Computed values

tetragonal lead(II) tellurite, O vacancy defect, 4a site at (0.12, 0.48, 0.6) by r2SCAN with HSE06 band edges → ZPL of the conduction-band-to-defect transition (initial charge state +1) 1.99 eV, relaxation energy for electron capture in charge state +1 0.73 eV, mean phonon energy ħω for electron capture at q = +1 52 meV, classical NMP barrier (e⁻ capture, initial charge state +1) 0.55 eV, vertical emission energy for radiative electron capture by the +1 state 1.27 eV, PL FWHM (300 K, electron capture, initial charge +1) 0.52 eV
cation-ordered wurtzite Zn3WN4, Zn self-interstitial by r2SCAN with HSE06 band edges (remark: further charges may be stable) → ZPL (h⁺ capture at q = +1) 2.66 eV, relaxation energy E_rel (hole capture, initial charge +1) 0.55 eV, ⟨ħω⟩ (h⁺ capture, initial q = +1) 59 meV, Huang–Rhys factor (lower bound) for hole capture in the +1 charge state 9.3, ΔEb (classical, nonradiative hole capture, q = +1) 2.06 eV, Eem (radiative h⁺ capture, initial charge +1) 2.12 eV
ordered inverse spinel dimagnesium titanate, Ti-site Al by r2SCAN with HSE06 band edges → ZPL of the conduction-band-to-defect transition (initial charge state 0) 4.03 eV, relaxation energy for electron capture in charge state 0 1.41 eV, mean phonon energy ħω for electron capture at q = 0 66 meV, lower bound on the HR factor for electron capture at charge 0 21.5, vertical emission energy for radiative electron capture by the 0 state 2.62 eV
Gd2S3-type Y2O3 (space group Pnma), C on O's site, site 4c at 0.13 0.25 0.78 by r2SCAN with HSE06 band edges (remark: further charges may be stable) → ZPL (h⁺ capture at q = +1) 2.22 eV, relaxation energy E_rel (hole capture, initial charge +1) 1.01 eV, ⟨ħω⟩ (h⁺ capture, initial q = +1) 64 meV, Huang–Rhys factor (lower bound) for hole capture in the +1 charge state 15.6, ΔEb (classical, nonradiative hole capture, q = +1) 0.37 eV, Eem (radiative h⁺ capture, initial charge +1) 1.22 eV
rhombohedral copper scandium oxide, O-site N by r2SCAN with HSE06 band edges (remark: further charges may be stable) → ZPL of the conduction-band-to-defect transition (initial charge state 0) 2.86 eV, relaxation energy for electron capture in charge state 0 0.47 eV, mean phonon energy ħω for electron capture at q = 0 67 meV, lower bound on the HR factor for electron capture at charge 0 7.1, classical NMP barrier (e⁻ capture, initial charge state 0) 3.02 eV, vertical emission energy for radiative electron capture by the 0 state 2.38 eV
PtSi3P2 (space group P1), P vacancy, site 1a at 0.94 0.56 0.6 by r2SCAN with HSE06 band edges → ZPL (h⁺ capture at q = -1) 0.56 eV, relaxation energy E_rel (hole capture, initial charge -1) 0.21 eV, ⟨ħω⟩ (h⁺ capture, initial q = -1) 24 meV, Huang–Rhys factor (lower bound) for hole capture in the -1 charge state 8.9, ΔEb (classical, nonradiative hole capture, q = -1) 0.14 eV, Eem (radiative h⁺ capture, initial charge -1) 0.35 eV
geikielite (magnesium titanium trioxide) (space group R-3, No. 148), Mg-site Li by r2SCAN with HSE06 band edges → ZPL of the conduction-band-to-defect transition (initial charge state 0) 4.33 eV, relaxation energy for electron capture in charge state 0 1.23 eV, mean phonon energy ħω for electron capture at q = 0 63 meV, lower bound on the HR factor for electron capture at charge 0 19.5, classical NMP barrier (e⁻ capture, initial charge state 0) 1.97 eV, vertical emission energy for radiative electron capture by the 0 state 3.11 eV
orthorhombic SrO3 (space group Aea2, No. 41), H interstitial by r2SCAN with HSE06 band edges → ZPL of the conduction-band-to-defect transition (initial charge state 0) 3.68 eV, relaxation energy for electron capture in charge state 0 1.85 eV, vertical emission energy for radiative electron capture by the 0 state 1.83 eV, PL FWHM (300 K, electron capture, initial charge 0) 0.89 eV
monoclinic ordered Sc0.125Ga0.875N (space group Cm, No. 8), Sc-site Eu by r2SCAN with HSE06 band edges → ZPL of the conduction-band-to-defect transition (initial charge state +1) 2.82 eV, relaxation energy for electron capture in charge state +1 0.26 eV, mean phonon energy ħω for electron capture at q = +1 75 meV, classical NMP barrier (e⁻ capture, initial charge state +1) 6.42 eV, vertical emission energy for radiative electron capture by the +1 state 2.56 eV, PL FWHM (300 K, electron capture, initial charge +1) 0.34 eV
monoclinic Mg5ZnO6 (space group C2/m, No. 12), Zn vacancy defect by r2SCAN with HSE06 band edges (remark: further charges may be stable) → ZPL of the conduction-band-to-defect transition (initial charge state -1) 4.02 eV, relaxation energy for electron capture in charge state -1 1.22 eV, mean phonon energy ħω for electron capture at q = -1 66 meV, lower bound on the HR factor for electron capture at charge -1 18.3, classical NMP barrier (e⁻ capture, initial charge state -1) 1.62 eV, vertical emission energy for radiative electron capture by the -1 state 2.80 eV
rhombohedral IrF3 (iridium(III) fluoride) (space group R-3c, No. 167), Cu interstitial by r2SCAN with HSE06 band edges → ZPL (h⁺ capture at q = 0) 1.92 eV, relaxation energy E_rel (hole capture, initial charge 0) 1.20 eV, Eem (radiative h⁺ capture, initial charge 0) 0.72 eV, PL FWHM (300 K, hole capture, initial charge 0) 0.60 eV
zircon-type YAsO4 (space group I41/amd), N on O's site by r2SCAN with HSE06 band edges → ZPL of the conduction-band-to-defect transition (initial charge state 0) 3.14 eV, relaxation energy for electron capture in charge state 0 1.06 eV, mean phonon energy ħω for electron capture at q = 0 62 meV, lower bound on the HR factor for electron capture at charge 0 17.0, classical NMP barrier (e⁻ capture, initial charge state 0) 1.02 eV, vertical emission energy for radiative electron capture by the 0 state 2.08 eV
V2O5 (space group Pnma), Ti on V's site, site 4c at 0.07 0.25 0.11 by r2SCAN+rVV10 with HSE06 band edges → ZPL of the conduction-band-to-defect transition (initial charge state 0) 2.23 eV
cubic ZnRh2Se4 (space group Fd-3m, No. 227), Se vacancy defect by r2SCAN with HSE06 band edges → ZPL of the conduction-band-to-defect transition (initial charge state +1) 0.79 eV, relaxation energy for electron capture in charge state +1 0.13 eV, vertical emission energy for radiative electron capture by the +1 state 0.66 eV, PL FWHM (300 K, electron capture, initial charge +1) 0.20 eV
SrLaSbTe (space group R3m), La vacancy by r2SCAN+rVV10 with HSE06 band edges (remark: further charges may be stable) → ZPL (h⁺ capture at q = -3) 0.55 eV
diamond cubic elemental silicon (space group Fd-3m, No. 227), N interstitial by r2SCAN with HSE06 band edges → ZPL of the conduction-band-to-defect transition (initial charge state +1) 0.62 eV, relaxation energy for electron capture in charge state +1 0.28 eV, mean phonon energy ħω for electron capture at q = +1 21 meV, lower bound on the HR factor for electron capture at charge +1 13.3, classical NMP barrier (e⁻ capture, initial charge state +1) 0.10 eV, vertical emission energy for radiative electron capture by the +1 state 0.34 eV
orthorhombic LaV2O6(IO3) (space group Pbcm, No. 57), O vacancy defect, Wyckoff position 4d (0.48, 1.0, 0.25) by r2SCAN with HSE06 band edges → ZPL of the conduction-band-to-defect transition (initial charge state +1) 1.98 eV, relaxation energy for electron capture in charge state +1 0.76 eV, mean phonon energy ħω for electron capture at q = +1 60 meV, lower bound on the HR factor for electron capture at charge +1 12.6, classical NMP barrier (e⁻ capture, initial charge state +1) 0.49 eV, vertical emission energy for radiative electron capture by the +1 state 1.22 eV
rhombohedral B6P (boron subphosphide) (space group R-3m, No. 166), P-site O by r2SCAN with HSE06 band edges → ZPL (h⁺ capture at q = -1) 2.24 eV, relaxation energy E_rel (hole capture, initial charge -1) 0.27 eV, ⟨ħω⟩ (h⁺ capture, initial q = -1) 64 meV, Huang–Rhys factor (lower bound) for hole capture in the -1 charge state 4.2, ΔEb (classical, nonradiative hole capture, q = -1) 3.65 eV, Eem (radiative h⁺ capture, initial charge -1) 1.97 eV
monoclinic ordered Hf0.5Ti0.5O2 (space group P2/c, No. 13), O-site N, 4g site at (0.25, 0.44, 0.99) by r2SCAN with HSE06 band edges (remark: further charges may be stable) → ZPL of the conduction-band-to-defect transition (initial charge state 0) 3.26 eV, relaxation energy for electron capture in charge state 0 1.19 eV, mean phonon energy ħω for electron capture at q = 0 56 meV, lower bound on the HR factor for electron capture at charge 0 21.1, classical NMP barrier (e⁻ capture, initial charge state 0) 0.91 eV, vertical emission energy for radiative electron capture by the 0 state 2.07 eV
FeOCl-type titanium nitride iodide, I-site Te by r2SCAN+rVV10 with HSE06 band edges (remark: further charges may be stable) → ZPL (h⁺ capture at q = -1) 0.37 eV, relaxation energy E_rel (hole capture, initial charge -1) 0.25 eV, ⟨ħω⟩ (h⁺ capture, initial q = -1) 40 meV, Huang–Rhys factor (lower bound) for hole capture in the -1 charge state 6.3, ΔEb (classical, nonradiative hole capture, q = -1) 0.01 eV
β-AgVO3 (space group Cm), interstitial V by r2SCAN with HSE06 band edges → ZPL (h⁺ capture at q = +1) 1.58 eV, relaxation energy E_rel (hole capture, initial charge +1) 0.35 eV, ⟨ħω⟩ (h⁺ capture, initial q = +1) 62 meV, ΔEb (classical, nonradiative hole capture, q = +1) 1.10 eV, Eem (radiative h⁺ capture, initial charge +1) 1.24 eV, PL FWHM (300 K, hole capture, initial charge +1) 0.38 eV
trigonal Na14Mg2Te9 (space group P-3, No. 147), Na vacancy defect, crystallographic site 2c, frac. coords. [0, 0, 0.25] by r2SCAN+rVV10 with HSE06 band edges (remark: further charges may be stable) → ZPL of the conduction-band-to-defect transition (initial charge state 0) 2.08 eV, relaxation energy for electron capture in charge state 0 0.51 eV, mean phonon energy ħω for electron capture at q = 0 20 meV, lower bound on the HR factor for electron capture at charge 0 25.6, classical NMP barrier (e⁻ capture, initial charge state 0) 1.20 eV, vertical emission energy for radiative electron capture by the 0 state 1.57 eV
orthorhombic CaSc2O4 (calcium scandium oxide) (space group Cmcm, No. 63), O-site N, 4a site at (0, 0, 0) by r2SCAN with HSE06 band edges (remark: further charges may be stable) → ZPL of the conduction-band-to-defect transition (initial charge state 0) 2.68 eV
monoclinic Bi2P4O13 (space group C2/c, No. 15), H interstitial by r2SCAN with HSE06 band edges → ZPL (h⁺ capture at q = -1) 3.51 eV, relaxation energy E_rel (hole capture, initial charge -1) 2.44 eV, Eem (radiative h⁺ capture, initial charge -1) 1.07 eV, PL FWHM (300 K, hole capture, initial charge -1) 0.94 eV
zincblende gallium monophosphide, P self-interstitial by r2SCAN with HSE06 band edges → ZPL (h⁺ capture at q = -1) 1.34 eV, relaxation energy E_rel (hole capture, initial charge -1) 0.29 eV, ⟨ħω⟩ (h⁺ capture, initial q = -1) 30 meV, Huang–Rhys factor (lower bound) for hole capture in the -1 charge state 9.9, ΔEb (classical, nonradiative hole capture, q = -1) 0.93 eV, Eem (radiative h⁺ capture, initial charge -1) 1.04 eV
rhombohedral CdInPS (space group R3m, No. 160), Cd vacancy defect by r2SCAN+rVV10 with HSE06 band edges → ZPL of the conduction-band-to-defect transition (initial charge state -1) 0.60 eV, relaxation energy for electron capture in charge state -1 0.61 eV, mean phonon energy ħω for electron capture at q = -1 18 meV, lower bound on the HR factor for electron capture at charge -1 35.0, classical NMP barrier (e⁻ capture, initial charge state -1) 0.00 eV
orthorhombic perovskite praseodymium indate, O-site N, 8d site (0.2, 0.56, 0.69) by r2SCAN with HSE06 band edges (remark: further charges may be stable) → ZPL of the conduction-band-to-defect transition (initial charge state 0) 2.26 eV, relaxation energy for electron capture in charge state 0 0.98 eV, mean phonon energy ħω for electron capture at q = 0 46 meV, lower bound on the HR factor for electron capture at charge 0 21.1, classical NMP barrier (e⁻ capture, initial charge state 0) 0.42 eV, vertical emission energy for radiative electron capture by the 0 state 1.28 eV
tetragonal barium metatitanate (space group P4mm, No. 99), Ti-site La by r2SCAN with HSE06 band edges (remark: further charges may be stable; By its imaginary polar vibration the perfect crystal would distort at 0 K, and these numbers are for the undistorted form) → ZPL of the conduction-band-to-defect transition (initial charge state 0) 2.90 eV, relaxation energy for electron capture in charge state 0 1.08 eV, mean phonon energy ħω for electron capture at q = 0 56 meV, lower bound on the HR factor for electron capture at charge 0 19.4, classical NMP barrier (e⁻ capture, initial charge state 0) 0.76 eV, vertical emission energy for radiative electron capture by the 0 state 1.82 eV
orthorhombic Mo2O4(P2O7) (space group Pnma, No. 62), O vacancy defect, crystallographic site 4c, frac. coords. [0.05, 0.25, 0.08] by r2SCAN with HSE06 band edges (remark: further charges may be stable) → ZPL of the conduction-band-to-defect transition (initial charge state +2) 2.29 eV, relaxation energy for electron capture in charge state +2 0.63 eV, mean phonon energy ħω for electron capture at q = +2 106 meV, lower bound on the HR factor for electron capture at charge +2 5.9, vertical emission energy for radiative electron capture by the +2 state 1.66 eV
hexagonal Ta6O13(TeO3)2 (space group P6_3/m, No. 176), antisite Ta on the Te sublattice by r2SCAN+rVV10 with HSE06 band edges (remark: further charges may be stable) → ZPL (h⁺ capture at q = 0) 4.10 eV, relaxation energy E_rel (hole capture, initial charge 0) 0.66 eV, ⟨ħω⟩ (h⁺ capture, initial q = 0) 88 meV, ΔEb (classical, nonradiative hole capture, q = 0) 4.45 eV, Eem (radiative h⁺ capture, initial charge 0) 3.43 eV, PL FWHM (300 K, hole capture, initial charge 0) 0.59 eV
Pb5ZrTi4O15 (space group Cmm2), N on O's site, site 8f at 0.25 0.35 0.35 by r2SCAN with HSE06 band edges → ZPL of the conduction-band-to-defect transition (initial charge state 0) 2.64 eV, relaxation energy for electron capture in charge state 0 0.88 eV, mean phonon energy ħω for electron capture at q = 0 54 meV, lower bound on the HR factor for electron capture at charge 0 16.4, classical NMP barrier (e⁻ capture, initial charge state 0) 0.87 eV, vertical emission energy for radiative electron capture by the 0 state 1.75 eV
triclinic ordered GeSe0.25S0.75 (space group P-1, No. 2), Se vacancy defect by r2SCAN+rVV10 with HSE06 band edges (remark: further charges may be stable) → ZPL (h⁺ capture at q = -1) 1.05 eV, relaxation energy E_rel (hole capture, initial charge -1) 0.61 eV, ⟨ħω⟩ (h⁺ capture, initial q = -1) 12 meV, Huang–Rhys factor (lower bound) for hole capture in the -1 charge state 49.1, ΔEb (classical, nonradiative hole capture, q = -1) 0.08 eV, Eem (radiative h⁺ capture, initial charge -1) 0.44 eV